{"compound": "Hf2CO2", "space_group": "P-3m1", "method": "r2SCAN+rVV10", "magnetic moment [μB/formula unit]": 0.00}
{"compound": "BSe", "space_group": "R-3m", "method": "r2SCAN", "total spin moment [μB/formula unit]": 0.00}